SnAs2 in Pbam was studied in HSE06, where its magnetic moment per formula unit equals 0.00 μB.
Within r2SCAN, BiAu3Mg4 in P4/mmm is found to have a magnetic moment per formula unit of 0.00 μB.
Within r2SCAN, sodium nitrite in P21/c is found to have a magnetic moment per formula unit of 0.00 μB.
MoN2F4 in P-1 was studied in HISS (remark: other calculations of this phase find no net moment), where its magnetic moment per formula unit equals 2.00 μB.
PdFe3Mn4 in Fmmm was studied in TM (remark: another spin order may be lower), where its magnetic moment per formula unit equals 12.68 μB.
Within r2SCAN, MoZr15Pb16O48 in P1 (remark: the magnetic order is undecided) is found to have a magnetic moment per formula unit of 2.00 μB.
Mn8C in Fm-3m was studied in HSE06 (remark: another spin order may be lower), where its magnetic moment per formula unit equals 33.05 μB.
Within r2SCAN, PbCu4Ho in F-43m (remark: 4f moments left out) is found to have a magnetic moment per formula unit of 0.00 μB.
VMnCs2Se4 in P4222 was studied in r2SCAN+rVV10 (remark: the magnetic order is undecided), where its magnetic moment per formula unit equals 0.00 μB.
Within r2SCAN, FeCo3Pt in P21/m is found to have a magnetic moment per formula unit of 8.92 μB.
PbRuO3 in I4/mcm was studied in revPBE (remark: another spin order may be lower), where its magnetic moment per formula unit equals 1.35 μB.
Within MS-B86bl, Ni5In in P-62m (remark: another spin order may be lower) is found to have a magnetic moment per formula unit of 1.99 μB.